Within B3LYP, spinel iron orthogermanate (geometry: r2SCAN+U) is found to have a theoretical direct band gap of 2.56 eV. When it is measured, the optical gap is 2.3 eV (spinel, single crystal, approximate, optical absorption edge).

CuSbO3F in P-1 was studied in r2SCAN+U, where its theoretical direct band gap equals 1.79 eV and its bandgap calculated with spin–orbit coupling (SOC) equals 1.73 eV.

Within r2SCAN+rVV10, RbSbS3 in P2_1 is found to have a theoretical direct band gap of 1.94 eV and a bandgap calculated with spin–orbit coupling (SOC) of 1.87 eV.

BaKAs in F-43m was studied in hybrid DFT (HSE06), where its theoretical direct band gap equals 1.96 eV.

SrHg2O2Cl2 in P21/c was studied in hybrid DFT (HSE06), where its theoretical direct band gap equals 3.14 eV, its bandgap calculated with spin–orbit coupling (SOC) equals 3.05 eV and its theoretical lowest direct bandgap including spin-orbit interaction equals 3.10 eV.

KCu4AsS4 in P21 (on the r2SCAN structure) was studied in LC-ωPBE, where its theoretical direct band gap equals 6.85 eV.

Within hybrid DFT (HSE06), Cd2UBa2As4 in C2/m is found to have a theoretical direct band gap of 0.75 eV.

AlOF in Pmmn was studied in hybrid DFT (HSE06), where its theoretical direct band gap equals 7.72 eV and its bandgap calculated with spin–orbit coupling (SOC) equals 7.72 eV.